According to DFT-r2SCAN, Tl2PO3 (Pbca) has an average QTAIM atomic volume of Tl of 29.3 Å3, an average QTAIM atomic volume of P of 5.5 Å3 and an average QTAIM atomic volume of O of 16.2 Å3.